Calculated properties

Compound & Symmetry & Method & Result \\
\hline
C$_{5}$H$_{7}$N$_{2}$O$_{3}$PZn & P2$_{1}$/c & r2SCAN+rVV10 & E$_{hull}$ 146 meV/atom; cohesive energy of the solid 4.74 eV/atom; density ρ 2.17 g/cm³ \\
Ca$_{2}$CeZrP$_{4}$ & P2/m & r²SCAN & density of states effective mass for electrons 0.47 m₀; 300 K effective density of conduction-band states N$_{C}$ 8.1e+18 cm^-3; energy separation to the next conduction band 0.02 eV; effective mass (holes) 0.63 m₀; density of states effective mass of holes 1.0 m₀; N$_{V}$ (300 K) 2.5e+19 cm^-3 \\